DFT results

r²SCAN predicts that Ba2CuPuO6 [I4/m] has a conduction-band effective mass of 10.00 m_e. HSE06 gives LiGeNO [Pmmn] a conduction-band effective mass of 0.33 m_e.